DFT results

We ran r2SCAN on cubic NaHfReH6 [F-43m, cubic] and found that its crystallographic density Dx is 8.65 g/cm³, its energy relative to competing phases is 11 meV per atom and its cohesive energy Ec is 3.56 eV atom⁻¹.
We ran r2SCAN on trigonal EuGeSbO6 [P312, trigonal] and found that its crystallographic density Dx is 6.50 g/cm³, its energy relative to competing phases is -5 meV per atom and its cohesive energy Ec is 5.01 eV atom⁻¹.
When tetragonal ZrPS [P4/nmm, tetragonal] (no spin) is calculated with r2SCAN, the crystallographic density Dx is 5.02 g/cm³, the cohesive energy Ec is 5.42 eV atom⁻¹ and the Fermi-level density of states is 0.315 per eV per atom.
We ran r2SCAN+rVV10 on orthorhombic La2Ni2I [Cmcm, orthorhombic] and found that its crystallographic density Dx is 6.72 g/cm³, its energy relative to competing phases is -68 meV per atom, its cohesive energy Ec is 4.72 eV atom⁻¹ and its Fermi-level density of states is 0.68 per eV per atom.